Au(111) (Fm-3m) on a CaI2(0001) (P-3m1) substrate; r²SCAN+rVV10; shortest distance across the interface 3.36 angstrom; interface dipole (ID) 0.88 eV
monoclinic CaF6Nb (C2/m); r2SCAN; b-axis hole effective mass 18 mₑ; effective mass of holes at 21° to the ab-plane normal 18 mₑ
monoclinic Co3Fe2Ir4 (C2/m); r2SCAN; shortest Fe–Co distance 2.47 angstrom; shortest Fe–Ir distance 2.55 angstrom; shortest Co–Ir distance 2.58 angstrom
orthorhombic FeIrPt2 (Cmmm); r2SCAN; ε_2 at 3 eV excluding the intraband (Drude) term 15; ε_2 at 5 eV excluding the intraband (Drude) term 6.7